| Compound | Symmetry | Theory | Remark | Heat of formation [eV per atom] | measured |
|---|---|---|---|---|---|
| BaSr₄Pd | No. 12 | DFT-r2SCAN | - | -0.20 | - |
| TaRhCuPt₃ | No. 160 | DFT-r2SCAN | - | -0.25 | - |
| HfPdAu | No. 107 | DFT-r2SCAN | - | -0.81 | - |
| Cd3HgSTe3 | R3m | r2SCAN+D4+SOC | doubtful: it includes the strain energy of another functional's geometry | -0.49 | - |
| La₃Ir₂Ge₃ | No. 63 | DFT-r2SCAN | - | -0.91 | - |
| ScHCl | R-3m | r2SCAN+rVV10 | - | -1.61 | - |
| MoAl₅ | No. 189 | MACE-MPA-0 (machine-learned potential) | - | -0.16 | - |
| Na₂SiSe₄ | No. 12 | r2SCAN+rVV10 | - | -0.79 | - |
| HfVN₂ | No. 59 | DFT-PBEsol | not the ground state; doubtful | -1.46 | - |
| HgF | No. 139 | r2SCAN+rVV10 | - | -1.38 | formation enthalpy = -246.2 kJ/mol (298 K) |
| CdI2-type GeI₂ | No. 164 | revPBE | it relaxed far from the starting structure | -0.34 | formation enthalpy = -92 kJ/mol (298 K) |
| Cd₂Si₂PSb₃ | No. 5 | DFT-HSE06 | - | -0.05 | - |